When chalcopyrite CdSnP2 (I-42d) is calculated with optB88-vdW, the unit cell volume (Z = 4) is 417.1 Å³ and the volume per atom is 26.07 Å³.

We ran DFT-PBEsol on Tl₃TaS₄ (I4̄3m) and found that its volume of the unit cell is 439.0 Å³ and its number of atoms in the cell is 16.

We ran PET-OMat-S+D3(BJ) (machine-learned potential) on Cd₂SnGeP₃As (P1) and found that its unit cell volume (8 atoms) is 195.4 Å³ and its volume per atom is 24.43 Å³.

We ran DFT-PBEsol on Pb2Hg2ZnS5 (I-4m2) and found that its cell volume V is 540.9 Å³, its number of formula units Z is 2 and its volume per atom is 27.05 Å³.

When Fe₅Co₄Al (Amm2) is calculated with DFT (r2SCAN), the cell volume is 228.0 Å³ and the number of atoms in the cell is 20.

When Cd₂HgZnS₃Se (Pm) is calculated with DFT-PBEsol, the conventional cell volume (8 atoms) is 193.3 Å³.

When HfSn₃Si₂Ge₂O₁₆ (Pmm2) is calculated with MACE-MPA-0 (machine-learned potential), the cell volume V is 255.7 Å³, the number of formula units Z is 1 and the volume per atom is 10.65 Å³.

When RhNi2Cu2Al5 (Cm) is calculated with DFT-PBEsol, the volume of the unit cell is 269.0 Å³ and the number of atoms in the cell is 20.

When rock-salt scandium monoarsenide (Fm3̄m) is calculated with MACE-MPA-0 (machine-learned potential), the unit cell volume (8 atoms) is 165.6 Å³ and the volume per atom is 20.70 Å³.

We ran hybrid DFT (HSE06) on Hf₂RuRh (Fm3̄m) and found that its volume of the unit cell (Z = 4) is 272.1 Å³.

When CaPdGe (P6₃/mmc) is calculated with r2SCAN+SOC, the volume of the unit cell is 125.4 Å³ and the number of formula units Z is 2.

When InGa₇Se₇S (P3m1) is calculated with PBE+D3(BJ), the volume of the unit cell (16 atoms) is 395.3 Å³.